Simulation summary

| Formula | Symmetry | Method | n(Tl 6s) per atom summed over filled states | Barycentre of the filled part of the Tl 6s band referenced to the valence band edge E_v [eV] | n(Tl 6p) per atom summed over filled states | Barycentre of the filled part of the Tl 6p band referenced to the valence band edge E_v [eV] | n(In 5s) per atom summed over filled states | Barycentre of the filled part of the In 5s band referenced to the valence band edge E_v [eV] |
|---|---|---|---|---|---|---|---|---|
| Tl₃InO₃ | P2₁/m, no. 11 | r²SCAN+rVV10 | 1.6 | -3.89 | 0.9 | -3.14 | 0.6 | -4.98 |